Computed values

formula; system; method; remark; result
glassy Ga₂O₃; hydrogen incorporated on the oxygen site; HSE06; "this method failed its lab check; a learned potential made the glass; often metastable"; standard deviation over sites of the transition level above valence band (+1/0) 0.07 eV
glassy Si₂N₂O; lead incorporated on the silicon site; HSE06; "this method failed its lab check in oxides; a learned potential made the glass"; "standard deviation over sites of the transition level above valence band (0/-1) 0.31 eV; standard deviation over sites of the transition level above valence band (-1/-2) 0.57 eV; standard deviation over sites of the transition level above valence band (0/-2) 0.41 eV"
glassy Si₄N₂O₅; cobalt incorporated on the silicon site; HSE06; "this method failed its lab check in oxides; a learned potential made the glass; HSE06 spreads holes too much in silica; the carrier often lies away from the defect"; standard deviation over sites of the transition level above valence band (+1/0) 0.25 eV